{"formula": "AgInS₂", "sg": "R3̄m", "xc": "r²SCAN", "Froehlich coupling parameter of the electron polaron": 0.992, "electron polaron binding energy [meV]": 28, "dimensionless Fröhlich hole–phonon coupling constant": 1.23, "binding energy E_pol of a hole polaron [meV]": 35, "mean polar LO phonon energy [meV]": 28}